InGa3Sb4Se4 in Cm, monoclinic was studied in r2SCAN+D3(BJ), where its atomic volume equals 30 A^3/atom.